Simulation summary

DFT (PBEsol) run on zinc-blende CdTe (F-43m) finished: unit-cell volume = 275.0 Å³, number of formula units Z = 4
r2SCAN meta-GGA run on Ho₃AsS₂ (Immm) finished: volume of the conventional unit cell (Z = 2) = 260.3 Å³
r2SCAN meta-GGA run on Cu2MgGeSe4 (I-42m) finished: cell volume V = 361.4 Å³, number of atoms in the cell = 16
DFT (PBEsol) run on HfSiGe2 (P-4m2) finished: cell volume = 97.88 Å³, number of atoms in the cell = 4
r2SCAN meta-GGA run on Bi₂NiCs₂ (Cmcm) finished: unit cell volume (Z = 4) = 797.4 Å³, volume per atom = 39.87 Å³
DFT (PBEsol) run on HgRb₂F₄ (I4/mmm) finished: unit cell volume = 288.2 Å³, number of formula units Z = 2
r2SCAN+rVV10 run on SnCrAuTe₅ (Cm) finished: volume of the conventional unit cell (Z = 2) = 491.7 Å³
r2SCAN meta-GGA run on VCdKO₄ (Cmcm) finished: conventional cell volume = 409.6 Å³, number of atoms in the cell = 28
r2SCAN meta-GGA run on Li₃SbS₄ (P-43n) finished: cell volume = 344.3 Å³, number of atoms in the cell = 16
r2SCAN+U run on VBiSr₂O₆ (Cmc2₁) finished: volume of the unit cell = 661.6 Å³, number of atoms in the cell = 40
MS2 run on perovskite KZnF3 (Pm-3m) finished: unit-cell volume (Z = 1) = 66.25 Å³, volume per atom = 13.25 Å³
r2SCAN+U run on BaYZn3CoO7 (Cmc21) finished: unit cell volume (52 atoms) = 716.6 Å³
DFT (PBEsol) run on NiNb₂ (I4/mcm) finished: unit cell volume = 182.9 Å³, number of atoms in the cell = 12
r2SCAN+rVV10 run on SnPbTlTe₃ (P3m1) finished: unit cell volume = 197.6 Å³, number of formula units Z = 1
r2SCAN meta-GGA run on Sn₂Pd₆Sc (C2/m) finished: cell volume V (Z = 2) = 297.9 Å³
r2SCAN meta-GGA run on Ga₆PdRu₅ (Immm) finished: volume of the unit cell (Z = 2) = 326.0 Å³, volume per atom = 13.58 Å³
r2SCAN meta-GGA run on AlTiTaN4 (Imma) finished: cell volume V (Z = 4) = 306.6 Å³
DFT (PBEsol) run on W₂NbGe₂Si₄ (Fmm2) finished: unit-cell volume = 511.6 Å³, number of formula units Z = 4
HSE06 hybrid DFT run on CdMgTe₂ (Cm) finished: unit-cell volume = 1105 Å³, number of atoms in the cell = 32
r2SCAN meta-GGA run on Pd₃RhSi₂ (Pmc2₁) finished: unit cell volume (Z = 2) = 166.4 Å³, volume per atom = 13.87 Å³
DFT-LDA run on Sr₂NI (R-3m) finished: cell volume V (hexagonal axes) = 300.8 Å³, number of atoms in the cell = 12
HSE06 hybrid DFT run on Sn₃SSe₂ (C2/c) finished: unit cell volume (Z = 4) = 627.4 Å³, volume per atom = 26.14 Å³
HSE06 hybrid DFT run on Sn₄InAl₃Ba₄H₄ (P3m1) finished: unit cell volume = 398.5 Å³, number of formula units Z = 1
r2SCAN meta-GGA run on SnCuBi₂S₅ (Cmc2₁) finished: conventional cell volume (36 atoms) = 830.2 Å³
MACE-MPA-0+D3(BJ) (machine-learned potential) run on TiLa₂BaO₆ (C2/m) finished: cell volume = 312.9 Å³, number of atoms in the cell = 20
PET-OMat-S (machine-learned potential) run on NbYBa₂O₆ (Fm-3m) finished: unit-cell volume = 624.4 Å³, number of formula units Z = 4
DFT (PBEsol) run on Bi₄Pt₄Sc₃Y (P-43m) finished: volume of the unit cell = 274.6 Å³, number of formula units Z = 1, volume per atom = 22.89 Å³
DFT (PBE) run on NiIrSi (F-43m) finished: unit cell volume = 171.0 Å³, number of formula units Z = 4
HSE06 hybrid DFT run on Y₂Se₂S (P2₁/m) finished: cell volume (10 atoms) = 280.2 Å³
r2SCAN meta-GGA run on TiSc₂O₅ (Amm2) finished: volume of the conventional unit cell = 399.7 Å³, number of formula units Z = 4, volume per atom = 12.49 Å³
optB88-vdW run on Ga₃PAsSb (Imm2) finished: volume of the conventional unit cell = 295.4 Å³, number of formula units Z = 2
MACE-MPA-0 (machine-learned potential) run on In₄PAs₂Sb (P-4m2) finished: volume of the unit cell (8 atoms) = 243.3 Å³